| Formula | Symmetry | Case | Theory | Remark | Result |
|---|---|---|---|---|---|
| ML SnO contacted by Hf(10-10) | - | - | r²SCAN+rVV10 | the sheet didn't stay whole | unrelaxed work of separation 3.552 J/m²; spacing 2.039 Å; work function of the contact 3.985 eV; change of vacuum level on adding the sheet -0.145 eV |
| Sr2Pd2Al | Fdd2 | - | r2SCAN meta-GGA | - | resistivity at 300 K (a) 84 μΩ cm; resistivity at 300 K (b) 53 μΩ cm; resistivity at 300 K (c) 120 μΩ cm |
| CsFeCl4 | Pnma | - | HSE06 hybrid DFT | - | theoretical least direct gap 3.70 eV |
| Ti4InGe7 | I-4m2 | - | r2SCAN meta-GGA | - | volume 16.6 Å³ per atom |
| C₂₀H₂₄Br₂N₈O₆S₂ | P-1 | - | r²SCAN+rVV10 | - | hole mass (along a) 14 m_e |
| Na₄Cd₂Si₃O₁₀ | C2/c | - | r²SCAN shifted to the HSE06 gap | - | refractive index at long wavelengths 1.62; electronic permittivity 2.62; refractive index at 589 nm 1.64; birefringence at long wavelengths 0.005; birefringence at 589 nm 0.005; Abbe number 48 |
| GdInO₃(10-10)/MgF₂(110) | - | - | r²SCAN+rVV10 with HSE06 band edges | 4f levels left out | valence offset (film less substrate) 3.21 eV; conduction offset (film less substrate) -2.88 eV |
| Ge₅C₃ | I-42m | - | GFN1-xTB (tight binding) | without LO-TO splitting | top optical phonon 539 cm⁻¹ |
| titanium nickel antimonide (TiNiSb) | F-43m | - | HISS | - | theoretical band gap 0.00 eV |
| intermetallic Sc₂In | P6₃/mmc | - | r2SCAN meta-GGA | - | site moments (In) -0.05 μB |
| thallium hafnium fluoride (Tl₃HfF₇) | R3m | - | r2SCAN meta-GGA | - | shear modulus 9.6 GPa; Young's modulus 26.2 GPa; Poisson ratio 0.36; density 7.42 g/cm³; hydrostatic bulk modulus 32.0 GPa; universal anisotropy index 2.8 |
| Cu2WSe4 | P-42m | - | r²SCAN+SOC | The undoped crystal's own electrons and holes change the coefficient by 10 μV/K or more up to 10¹⁸ per cm³ at 900 K, and the second set's often at heavier doping and lower temperature too. Those values hang on the gap, and on giving electrons and holes the same relaxation time. r2SCAN usually makes a gap too narrow. HSE06 gives these bands a gap of 1.59 eV | undoped carriers of each sign (600 K) 6.8e+15 per cm³; undoped carriers of each sign (900 K) 4.2e+17 per cm³ |
| SnSe(100) (Pnma)/OsAl₂(110) | - | - | r²SCAN+rVV10 with HSE06 band edges | - | valence offset (film less substrate) -0.49 eV; conduction offset (film less substrate) -0.54 eV |
| YZnPO | R-3m | - | AFQMC on the volume (with the RPA's size correction) | - | bulk modulus by AFQMC 108.5 GPa; volume by AFQMC 16.39 Å³ per atom; correction by AFQMC to the volume -0.1 % |
| BaMgBiSb | I4/mmm | 121Sb Mössbauer spectrum | r²SCAN+rVV10 | - | isomer shift against InSb (Sb) -1.46 mm/s; quadrupole coupling (Sb) 24.40 mm/s; field gradient Vzz (Sb) -55.7 ×10²¹ V/m²; field gradient's asymmetry (Sb) 0.23 |
| sodium titanium sulfide (Na₂TiS₃) | C2/m | - | r²SCAN shifted to the HSE06 gap | - | theoretical onset above band gap 0.25 eV; onset of direct absorption at 10 per μm 2.38 eV; direct absorption at 589 nm 0.00 per μm; efficiency of an ideal solar cell 0.5 μm thick by direct absorption 14.3 % |
| PbH₃Br | Cmc2₁ | at a pressure of 7.5 GPa | HSE06+BSE | - | refractive index at 589 nm with excitons 2.575 |
| intermetallic Pt₃Cd₂Ga | R-3m | - | r2SCAN meta-GGA | - | bulk modulus 161 GPa |
| C₁₁H₁₆Ag₄I₄N₄ | P2/c | - | r²SCAN+rVV10 | - | energy above hull 174 meV/atom; cohesive energy 4.23 eV/atom; density 3.61 g/cm³; formation energy with spin-orbit coupling -0.131 eV/atom |
| film of Sc₃Si₅ on Si(111), with interfacial Pt | - | - | r2SCAN meta-GGA | - | interface energy -0.08 J/m² |
| rutile SnO₂ | - | C_O | HSE06 hybrid DFT | - | net spin moment (charge +2) 0 μB; net spin moment (charge -1) 1 μB |
| hafnium selenide (HfSe₂) | R-3m | freestanding sheet, 1-layer slab | SCAN+rVV10 | - | surface ionization energy 5.85 eV |
| ordered ZrI₁.₅Br₁.₅ | P-62m | - | HSE06 hybrid DFT | - | theoretical band gap 0.85 eV |
| TaNO | C2/m | +1.2% biaxial strain in the (100) plane | r2SCAN meta-GGA | - | lowest optical phonon at the zone centre (negative if imaginary) 67.44 cm⁻¹; mean electronic relative permittivity 6.744; long-wavelength refractive index (mean over directions) 2.597 |